Calculated properties

- La3NpO4Cl4 (P4mm): DFT-r2SCAN computed least direct gap 1.17 eV
- Na4H4TeS3 (P1): PBE0 computed band gap 2.39 eV
- Li4CuV5O15Cl (P4): r2SCAN+U field gradient Vzz (Li) -0.22 ×10²¹ V/m², field gradient's asymmetry (Li) 0.57, quadrupole coupling size (Li) 0.212 MHz, highest NQR line (Li) 0.112 MHz, field gradient Vzz (Cu) -21.6 ×10²¹ V/m², field gradient's asymmetry (Cu) 0.00
- ordered RbGaSi0.5Ge0.5 (Amm2): GW (G0W0@r2SCAN) computed band gap 0.20 eV
- ordered ZnTe0.5Se0.5 (P-4m2): HSE06+D3 formation energy -0.66 eV/atom
- MnTiNbAu (Cmm2): PET-OMat-S (machine-learned potential) volume 16.4 Å³/atom
- Cs2BeCrS4 (Fddd): r2SCAN+rVV10 field gradient Vzz (Cs) 4.08 ×10²¹ V/m², field gradient's asymmetry (Cs) 0.30, quadrupole coupling size (Cs) 0.338 MHz, highest NQR line (Cs) 0.072 MHz, field gradient Vzz (Be) -0.046 ×10²¹ V/m², field gradient's asymmetry (Be) 0.42
- BaNi2Ir (R3m): DFT-r2SCAN nearest neighbours (Ni–Ir) 2.43 Å, nearest neighbours (Ni–Ni) 2.44 Å, nearest neighbours (Ba–Ni) 2.90 Å